## Pb5C4Ge [I-4m2]
DFT (r2SCAN) results
conventional cell volume: 423.3 Å³
number of formula units Z: 2
volume per atom: 21.16 Å³

## Pd2MnSn [Fm-3m]
RPBE results
conventional cell volume (Z = 4): 273.1 Å³
volume per atom: 17.07 Å³

## C17H17N3O2 [Pc]
r²SCAN+rVV10 results
conventional cell volume: 698.9 Å³
number of atoms in the cell: 78

## KAg3TiTe4 [P-43m]
DFT (r2SCAN) results
conventional cell volume: 310.7 Å³
number of atoms in the cell: 9

## Ag3Au5S4 [P1]
r²SCAN+rVV10 results
conventional cell volume: 247.3 Å³
number of atoms in the cell: 12

## beta-PbO [Pbcm]
MACE-MPA-0+D3(BJ) (machine-learned potential) results
conventional cell volume (8 atoms): 155.1 Å³

## NbN [I41md]
DFT (r2SCAN) results
conventional cell volume (Z = 4): 86.96 Å³
volume per atom: 10.87 Å³

## VBO4 [Pnma]
r²SCAN+rVV10 results
conventional cell volume: 291.1 Å³
number of formula units Z: 4

## Ni3Ga2Al [P4/mmm]
MACE-MPA-0 (machine-learned potential) results
conventional cell volume (6 atoms): 73.62 Å³
volume per atom: 12.27 Å³

## tetragonal zircon BiVO4 [I41/amd]
DFT (PBE) results
conventional cell volume (Z = 4): 354.7 Å³

## SrFe2As2 [I4/mmm]
vdW-DF2 results
conventional cell volume (10 atoms): 209.6 Å³

## Mg5SeTe4 [I-4]
PBEsol+D3 results
conventional cell volume: 629.1 Å³
number of formula units Z: 2

## YbZn2P2 [P-3m1]
mBEEF results
conventional cell volume: 94.12 Å³
number of formula units Z: 1

## Ba3Zr2SnO9 [P4/mmm]
vdW-DF2 results
conventional cell volume: 238.2 Å³
number of formula units Z: 1

## LiTa2Te4 [C2/m]
r²SCAN+rVV10 results
conventional cell volume: 345.0 Å³
number of formula units Z: 2
volume per atom: 24.64 Å³

## K2SiO3 [P21/c]
PET-OMATPES (a learned potential that was trained on r²SCAN), at its own relaxed structure and not DFT's results
conventional cell volume: 1201 Å³
number of atoms in the cell: 72

## Ag2MgFe2S5 [Cmc21]
DFT (r2SCAN) results
conventional cell volume: 849.2 Å³
number of atoms in the cell: 40

## SnGeO4 [Cmmm]
rev-vdW-DF2 results
conventional cell volume: 131.3 Å³
number of formula units Z: 2
volume per atom: 10.94 Å³

## RbBa2Hf2TaO9 [Cmcm]
DFT (r2SCAN) results
conventional cell volume: 888.6 Å³
number of formula units Z: 4
volume per atom: 14.81 Å³

## WMoB8 [P-6m2]
DFT (r2SCAN) results
conventional cell volume: 82.40 Å³
number of formula units Z: 1

## AsP [C2/m]
DFT (PBEsol) results
conventional cell volume: 146.0 Å³
number of formula units Z: 4

## C2F6O3 [P-1]
HSE06+D3(BJ) results
conventional cell volume (Z = 2): 299.3 Å³

## PbGeSiN4 [Imma]
DFT (r2SCAN) results
conventional cell volume: 309.2 Å³
number of formula units Z: 4
volume per atom: 11.04 Å³

## PbSiO4 [I41/amd]
r²SCAN+rVV10 results
conventional cell volume: 276.2 Å³
number of atoms in the cell: 24

## HgSbP [P3m1]
r²SCAN+rVV10 results
conventional cell volume: 72.03 Å³
number of formula units Z: 1
volume per atom: 24.01 Å³

## LaCu2 [P6/mmm]
DFT-LDA results
conventional cell volume (Z = 1): 57.55 Å³

## CaSrMgMoO6 [F-43m]
r²SCAN+D3(BJ) results
conventional cell volume: 475.6 Å³
number of atoms in the cell: 40

## Zr4ZnGa [I422]
DFT (r2SCAN) results
conventional cell volume (12 atoms): 241.6 Å³

## Zr2Pt [I4/mcm]
DFT (r2SCAN) results
conventional cell volume: 243.6 Å³
number of formula units Z: 4
volume per atom: 20.30 Å³

## Sn3Ge2SiN8 [Pm]
AM05 results
conventional cell volume: 198.9 Å³
number of formula units Z: 1

## Ca9Te2Se [C2/m]
MACE-MPA-0 (machine-learned potential) results
conventional cell volume (Z = 2): 940.8 Å³
volume per atom: 39.20 Å³

## Sc3In3Al2N8 [P2/m]
DFT (PBEsol) results
conventional cell volume (16 atoms): 176.3 Å³